Computed values

1. YCrIr3B in P6/mmm: GGA-PBE net moment 0.00 μB/formula unit
2. CaYSiO3N in Pnma: r²SCAN net moment 0.00 μB/formula unit
3. CsNaSrSi4 in P2_13: r²SCAN net moment 0.00 μB/formula unit
4. Cd2ZnSe3 in Imm2: r²SCAN net moment 0.00 μB/formula unit
5. FePtNi2 in P3m1: r²SCAN (remark: another spin order may be lower) net moment 4.79 μB/formula unit
6. Ti3PdPt2In2Al in Amm2: r²SCAN net moment 0.00 μB/formula unit
7. PdPtCu in I4mm: r²SCAN net moment 0.00 μB/formula unit
8. InAsS4 in I-4: HSE06+D3 net moment 0.00 μB/formula unit
9. Gd3CdAlS7 in P6_3: PBE+U (remark: other calculations of this phase find no net moment) net moment 21.0 μB/formula unit
10. La2Pt4Cu3 in Cmce: r²SCAN net moment 0.00 μB/formula unit
11. K2Pb3MnO8 in R3m: HSE net moment 0.00 μB/formula unit
12. Fe2Co3Sb4 in Cm: SOGGA (remark: another spin order may be lower) net moment 4.09 μB/formula unit
13. K3As in P6_3cm: r2SCAN+rVV10 net moment 0.00 μB/formula unit
14. Nd2AlTiO5N in P2_1/m: r2SCAN+rVV10 (remark: 4f moments left out) net moment 0.00 μB/formula unit
15. Cu2SnBr6 in C2/m: r2SCAN+rVV10 net moment 0.00 μB/formula unit
16. MoTeBr in P-1: HSE06+D3 net moment 0.00 μB/formula unit